Computed values

crystal; space group; method; result
triclinic Cu5Ag4O10; P-1; SCAN; "cell volume 228.4 Å³; number of formula units Z 1"
GaZr3Te3; P21/m; PBEsol; cell volume (14 atoms) 350.1 Å³
hexagonal LiNa7; P-6m2; r2SCAN; "cell volume 285.2 Å³; number of formula units Z 1"
hexagonal Pb3CuY5; P63/mcm; r2SCAN; cell volume (Z = 2) 487.4 Å³
spinel Zr2CuS4; -; r²SCAN+rVV10; cell volume (56 atoms) 1114 Å³
BaPd3In2; P6/mmm; r2SCAN; "cell volume 132.1 Å³; number of atoms in the cell 6; volume per atom 22.01 Å³"
Cs2GaSb2; Pnma; r²SCAN+rVV10; "cell volume 1672 Å³; number of formula units Z 8"
K2WAgBr6; Fm-3m; PET-MAD-S 1.6 (machine-learned potential); "cell volume 1242 Å³; number of atoms in the cell 40"
hexagonal Ca4NaAsO3; P-6m2; r2SCAN; "cell volume 209.5 Å³; number of formula units Z 1"
tetragonal HfAs; P4/nmm; WC; "cell volume 76.94 Å³; number of formula units Z 2"
EuSeO3; Pnma; r2SCAN; "cell volume (20 atoms) 297.6 Å³; volume per atom 14.88 Å³"
trigonal Zn8Ag3Sc; P3m1; PBEsol; "cell volume 180.9 Å³; number of atoms in the cell 12; volume per atom 15.08 Å³"
orthorhombic Mo2SnBa2N4; Immm; r2SCAN; "cell volume 450.2 Å³; number of formula units Z 2"
RbK2LaBr6; R3; rev-vdW-DF2; "cell volume (hexagonal axes, 30 atoms) 1240 Å³; volume per atom 41.35 Å³"
trigonal Ti20SbS36; P-3m1; r2SCAN; "cell volume 1131 Å³; number of atoms in the cell 57"
cubic RuTiBa2O6; Fm-3m; PBE; "cell volume 520.4 Å³; number of atoms in the cell 40"